EAM (force field) predicts that NiPt (Pm-3m) has a cell volume V (Z = 1) of 24.63 Å³ and a volume per atom of 12.32 Å³.

r²SCAN+D4 gives Hg$_{2}$UO$_{4}$ (P2/m) a cell volume V (Z = 1) of 126.1 Å³ and a volume per atom of 18.01 Å³.

r2SCAN predicts that AlGaBi$_{2}$V$_{4}$O$_{16}$ (P1) has a cell volume V (24 atoms) of 277.1 Å³ and a volume per atom of 11.54 Å³.

r²SCAN+rVV10 gives PbGe$_{2}$I$_{6}$ (R-3m) a cell volume V (hexagonal axes) of 1015 Å³ and a number of atoms in the cell of 27.

r²SCAN+rVV10 predicts that NaFeAlH$_{6}$ (P312) has a cell volume V (Z = 1) of 78.30 Å³.

MACE-MPA-0 (machine-learned potential) gives Mg$_{4}$SnGeSi$_{2}$N$_{8}$ (P1) a cell volume V of 192.9 Å³, a number of formula units Z of 1 and a volume per atom of 12.06 Å³.

PBEsol+D3 predicts that KSnP (P63/mmc) has a cell volume V of 178.7 Å³ and a number of formula units Z of 2.

r2SCAN gives RbBiO$_{2}$ (C2/c) a cell volume V of 342.0 Å³, a number of formula units Z of 4 and a volume per atom of 21.38 Å³.

r2SCAN gives Ca$_{4}$TeSIBr (P2/m) a cell volume V of 232.2 Å³ and a number of formula units Z of 1.

WC gives β-sodium azide a cell volume V (hexagonal axes, 12 atoms) of 179.4 Å³.

Stillinger-Weber (force field) gives Hg$_{6}$ZnS$_{7}$ (I-4m2) a cell volume V of 679.9 Å³ and a number of formula units Z of 2.

rev-vdW-DF2 predicts that SnSeS (Pc) has a cell volume V (Z = 4) of 347.0 Å³.